DFT results

compound	space group	functional	result
Mg2CoSn	P63/mmc	HSE12s	unit-cell volume 141.4 Å³; number of formula units Z 2; volume per atom 17.67 Å³
orthorhombic ZrTiSi2	No. 65	DFT (PBE)	volume of the conventional unit cell 131.3 Å³; number of formula units Z 2
trigonal TiVMoN3	No. 156	SevenNet-0 (machine-learned potential)	conventional cell volume (Z = 1) 57.40 Å³
orthorhombic Pd3Sn	No. 59	MACE-MPA-0 (machine-learned potential)	unit cell volume (8 atoms) 131.7 Å³; volume per atom 16.47 Å³
Ta6FeAl2	P-62m	MACE-MPA-0 (machine-learned potential)	cell volume (9 atoms) 148.9 Å³
Rb3K2NaI6	C2/m	r2SCAN+rVV10	conventional cell volume 1053 Å³; number of formula units Z 2; volume per atom 43.89 Å³
WNi2	I4/mmm	PET-OMat-S (machine-learned potential)	unit cell volume (Z = 2) 74.92 Å³
half-Heusler TiIrAs	-	PET-OMAD-S+D3(BJ) (machine-learned potential)	conventional cell volume 197.7 Å³; number of atoms in the cell 12